Computed values

Pb2ZrTiO6 (space group I4mm) by PET-OMat-S (machine-learned potential) -> cell volume (20 atoms) 282.1 Å³
intermetallic YCoAl2 (space group #63) by AM05 -> cell volume 274.5 Å³, number of atoms in the cell 16
LaCoGeN (space group P4/nmm) by PBEsol -> cell volume (Z = 2) 124.1 Å³
Ge4S3SnTe2 (space group #107) by SevenNet-0 (machine-learned potential) -> cell volume 513.0 Å³, number of formula units Z 2